Calculated properties

## ordered Hf0.5Zr0.5Au2 (space group #123)
r²SCAN results
states at the Fermi level per eV per atom of its element (Hf 5d): 0.89
states at the Fermi level per eV per atom of its element (Zr 4d): 0.80
states at the Fermi level per eV per atom of its element (Au 5d): 0.073